Simulation summary

1. Hg3PaTe2Cl6 (space group P21/c): r2SCAN+rVV10 absolute difference between majority- and minority-spin VBM energies 2.36 eV, E_CBM(opposite spin) − E_CBM 0.00 eV
2. NpCs₂F₇ (space group #15): r2SCAN+U absolute difference between majority- and minority-spin VBM energies 1.12 eV, E_CBM(opposite spin) − E_CBM 0.84 eV
3. Ca2MoF8 (space group C2/m): r2SCAN+U absolute difference between majority- and minority-spin VBM energies 1.54 eV, E_CBM(opposite spin) − E_CBM 0.93 eV
4. CrMnYO₆ (space group #163): r2SCAN+U absolute difference between majority- and minority-spin VBM energies 0.87 eV, E_CBM(opposite spin) − E_CBM 1.28 eV
5. C14H20CoN8O8 (space group P-1): r2SCAN+rVV10 absolute difference between majority- and minority-spin VBM energies 0.25 eV, E_CBM(opposite spin) − E_CBM 0.01 eV
6. C26H24Br2CuN4O8 (space group P-1): r2SCAN+rVV10 absolute difference between majority- and minority-spin VBM energies 0.02 eV, E_CBM(opposite spin) − E_CBM 0.38 eV
7. barium hexafluoroiridate(IV) (BaIrF₆) (space group #148): r2SCAN meta-GGA absolute difference between majority- and minority-spin VBM energies 0.26 eV, E_CBM(opposite spin) − E_CBM 2.55 eV
8. K3Ca2US6 (space group C2/m): r2SCAN+rVV10 absolute difference between majority- and minority-spin VBM energies 0.72 eV, E_CBM(opposite spin) − E_CBM 0.39 eV
9. Cr₃Ba₅O₁₃ (space group #4): r2SCAN+U absolute difference between majority- and minority-spin VBM energies 0.75 eV, E_CBM(opposite spin) − E_CBM 0.09 eV
10. NpPb₂TeO₈ (space group #14): r2SCAN meta-GGA absolute difference between majority- and minority-spin VBM energies 0.24 eV, E_CBM(opposite spin) − E_CBM 0.15 eV
11. C₁₂H₂₄Ca₂CoN₆O₂₄ (space group #2): r2SCAN+U+rVV10 absolute difference between majority- and minority-spin VBM energies 0.35 eV, E_CBM(opposite spin) − E_CBM 0.02 eV
12. EuRb₄Br₆ (space group #167): r2SCAN+rVV10 absolute difference between majority- and minority-spin VBM energies 3.78 eV, E_CBM(opposite spin) − E_CBM 0.06 eV